AlNdGe (space group I41md) / Boltzmann equation in the hybrid HSE06 / average frequency-normalised phonon broadening at 300 K at the HSE06 level: 0.7 %